With DFT-r2SCAN, we obtain for Gd3S4 [I-43d] an absolute value of the nuclear quadrupole coupling constant of sulfur of 2.67 MHz and a frequency of the uppermost S NQR line of 1.34 MHz.
Calculations on the (11-20) surface of zirconium zinc nitride (Zr<sub>2</sub>ZnN) [#166] (film 6.5 angstroms in thickness) with vdW-DF-cx yield a workfunction of 2.63 eV.
Calculations on nickel platinum germanide (Ni<sub>2</sub>PtGe) [#123] with DFT-r2SCAN yield a colour parameter L* of 85, a CIE a* of -1, a b* of 5 and a CIE 1976 a,b chroma of 5.
Calculations on cobalt nickel phosphide (CoNiP) [#216] with DFT-HSE06 yield a computed energy band gap of 0.00 eV.
Calculations on C20H8Cl2Mn2O8S2 [P-1] with r2SCAN+rVV10 yield a computed lowest direct band-gap energy E<sub>dir</sub> of 2.293 eV.
Calculations on gold sodium sulfide (AuNaS) [#63] (using the AuCuS cell parameters) with DFT-HSE06 yield a computed lowest direct band-gap energy E<sub>dir</sub> of 3.095 eV.
Calculations on cobalt(II) phosphide [#115] with DFT-r2SCAN yield a Bader partial charge averaged over Co sites of 0.24 e and a Bader partial charge averaged over P sites of -0.36 e.
With DFT-r2SCAN, we obtain for V4CoIr4 [I4/mmm] a Bader partial charge averaged over V sites of 0.98 e, a Bader partial charge averaged over Co sites of 0.02 e and a Bader partial charge averaged over Ir sites of -0.98 e.